cubic antiperovskite Ca3BiN / DFT-r2SCAN / calcium electric field gradient (V_zz) -9.08 ×10²¹ V/m² / EFG asymmetry parameter η at the Ca site 0.00 / magnitude of e²qQ/h at the Ca site 8.95 MHz / Ca NQR frequency ν_NQR (highest line) 1.92 MHz / bismuth electric field gradient (V_zz) 0.00 ×10²¹ V/m² / nitrogen electric field gradient (V_zz) 0.00 ×10²¹ V/m²